TaNbO2I4 (Cm) was studied in r2SCAN+D3(BJ), where its volume of the unit cell equals 432.8 Å³ and its number of formula units Z equals 2. Within r2SCAN+D3(BJ), Zr2TeSe3 (Pmn21) is found to have a volume of the unit cell of 332.0 Å³ and a number of atoms in the cell of 12. CrSn12 (Im-3) was studied in SevenNet-l3i5 (machine-learned potential), where its volume of the unit cell equals 692.8 Å³, its number of atoms in the cell equals 26 and its volume per atom equals 26.65 Å³. ZB InP was studied in TM, where its volume of the unit cell equals 203.1 Å³, its number of formula units Z equals 4 and its volume per atom equals 25.39 Å³. Within PBE, CaYPt (Pnma) is found to have a volume of the unit cell (Z = 4) of 316.8 Å³. RbMnICl2 (P21/m) was studied in r2SCAN+U+rVV10, where its volume of the unit cell (Z = 2) equals 338.5 Å³. InAl5As3P3 (P3m1) was studied in CHGNet 0.3.0 (machine-learned potential), where its volume of the unit cell equals 274.4 Å³ and its number of atoms in the cell equals 12. Within PBEsol, HfZr3C2 (P-3m1) is found to have a volume of the unit cell of 200.0 Å³, a number of formula units Z of 2 and a volume per atom of 16.67 Å³. Within SevenNet-0 (machine-learned potential), CoIr3Sb4Te4 (R3) is found to have a volume of the unit cell (hexagonal axes) of 804.7 Å³ and a number of formula units Z of 3. Within r2SCAN+rVV10, Ba2OS (R-3m) is found to have a volume of the unit cell (hexagonal axes, Z = 3) of 314.4 Å³. RbAsH2 (Amm2) was studied in r2SCAN+rVV10, where its volume of the unit cell equals 166.3 Å³ and its number of atoms in the cell equals 8. Within PBEsol, TiNi2Al (Fm-3m) is found to have a volume of the unit cell of 197.9 Å³ and a number of atoms in the cell of 16.